Computed values

* orthorhombic Ca<sub>3</sub>CoN<sub>3</sub> in Cmcm: DFT-r2SCAN elastic constant C<sub>11</sub> 175 GPa, elastic constant C<sub>12</sub> 48.7 GPa, elastic constant C<sub>13</sub> 52.6 GPa, elastic constant C<sub>22</sub> 175 GPa, elastic constant C<sub>23</sub> 40.7 GPa, elastic constant C<sub>33</sub> 202 GPa
* TiNb3C2N2 in I4/mmm: DFT-PBEsol lowest zone-center optical phonon frequency (negative if imaginary) 166.1 cm^-1